Calculated properties

| crystal | space group | system | functional | result |
|---|---|---|---|---|
| Tl3VO4 | Imm2 | - | GGA-PBEsol | total magnetic moment per atom 0.00 Bohr magnetons per atom |
| KCaP | F-43m | - | r2SCAN+rVV10 | theoretical density 2.00 g/cc; formation energy with respect to competing phases 183 meV per atom; E_coh per atom 3.01 eV atom⁻¹ |
| half-Heusler hafnium nickel tin | F-43m | (001) biaxial strain, ε∥ = +3.6%, ε⊥ = 0 | GW (G0W0@PBE) | computed minimum direct band gap 1.755 eV |
| Zr4Al2CN | P-3m1 | - | GGA-PBEsol | mean atomic volume 16.5 Å³/atom |
| HgPt(CN)2 | Immm | - | r2SCAN+D4 | total magnetic moment per atom 0.00 Bohr magnetons per atom |
| Mn3Co3SiAs2 | P-62m | - | GGA-PBE | theoretical density 7.64 g/cc; formation energy with respect to competing phases 12 meV per atom; E_coh per atom 4.46 eV atom⁻¹; electronic density of states at the Fermi level N(EF) 0.71 per eV per atom |
| Zr5Rh3H | P63/mcm | - | a learned potential, quasi-harmonic to first order, on a structure that the potential relaxed and DFT didn't | MLIP-predicted CLTE at T = 300 K, averaged over the three axes 10.9 ppm/°C; average Grüneisen parameter at 300 K from a machine-learning potential 2.28; (∂P/∂T)_V at 300 K from a machine-learned interatomic potential 5.08 MPa/K; MLIP-predicted coefficient of thermal expansion αa at 300 K 0.7 ppm/°C; linear thermal expansivity parallel to b at T = 300 K (machine-learned force field) 0.7 ppm/°C; MLIP-predicted c-axis CTE at 300 K 31.4 ppm/°C |
| Gd2NbPt5Se | P4/nmm | - | r²SCAN | largest site-resolved magnetic moment 7.02 μB; magnetization 0.00 T; absolute DOS spin polarization at EF 0.0 %; lowest energy among non-FM spin configurations, referenced to FM -4 meV per magnetic atom |
| yttrium niobate | I-4m2 | - | GGA-PBEsol | formation energy per atom -3.16 eV atom⁻¹ |
| Sm2OSeF2 | P63/m | - | r2SCAN, from the elastic constants | compressional wave speed in the polycrystal 4.80 km/s; polycrystalline transverse sound velocity 2.70 km/s; elastic Debye temperature 346 K |
| Zn2GeSe2S2 | Fmm2 | - | r²SCAN | mean atomic volume 22.9 Å³/atom |
| TaMo2 | I4/mmm | - | GGA-PBEsol | c13 165.1 GPa; c33 435.9 GPa; c44 103.0 GPa; intraband plasma frequency ωp (isotropic average) 7.179 eV; in-plane Drude plasma frequency 7.386 eV; ħω_p,c 6.746 eV |
| K2TiNiAs2 | P-4m2 | - | HSE | computed smallest direct band-gap energy Eg,dir 0.58 eV |
| KNbO2F | P4/mmm | - | r2SCAN+rVV10, for the best-conducting or the mean polarisation | lowest plasmon energy (best-conducting or mean polarization) 2.26 eV |
| CsNaO | P4/nmm | - | r²SCAN | mean atomic volume 21.4 Å³/atom |
| B1 niobium carbide | - | -0.8% biaxial strain parallel to (111) | GGA-PBEsol | mean density of states in a window of roughly ±0.2 eV centred on EF 0.356 states/eV per atom; ⟨vF⟩ 8.258 10⁵ m/s; intraband plasma frequency ωp (isotropic average) 7.653 eV; in-plane Drude plasma frequency 7.688 eV; ħω_p,c 7.582 eV; ρ × λ (directional average) 6.995 10⁻¹⁶ Ω m² |
| InAl3(BO3)4 | R32 | temperature: 300 | Boltzmann equation in r2SCAN | average lattice thermal conductivity at 300 K (r2SCAN) 9.9 W/mK; lattice thermal conductivity along the least conductive direction at 300 K (BTE, r2SCAN) 9.53 W/mK; κL,max/κL,min at 300 K (r2SCAN, BTE) 1.11; mean fractional phonon linewidth at T = 300 K from r²SCAN Boltzmann transport calculations 1.1 %; off-diagonal share of the lattice thermal conductivity at 300 K from r2SCAN Boltzmann transport 7 % |
| hafnium monosilicide | Cmcm | - | phonons alone in r2SCAN, at 300 K | electron mean free path λ at 300 K (r2SCAN) 20.1 nm |
| K2PtAt6 | P4/mnc | - | r2SCAN+rVV10 | total magnetic moment per atom 0.00 Bohr magnetons per atom |
| NbNi2 | Immm | - | r²SCAN | total magnetic moment per atom 0.00 Bohr magnetons per atom |
| TbBiTe3 | Fddd | - | r2SCAN+rVV10 | theoretical density 6.90 g/cc; formation energy with respect to competing phases 43 meV per atom |
| PdCu4Zn2Sn | R3m | - | r²SCAN | theoretical density 9.21 g/cc; formation energy with respect to competing phases 71 meV per atom; E_coh per atom 3.36 eV atom⁻¹; electronic density of states at the Fermi level N(EF) 0.29 per eV per atom |
| Ra2CuCd | R3m | - | r²SCAN | total magnetic moment per atom 0.00 Bohr magnetons per atom |
| Zn3HgTe4 | P-43m | - | GGA-PBEsol | mean atomic volume 29.5 Å³/atom |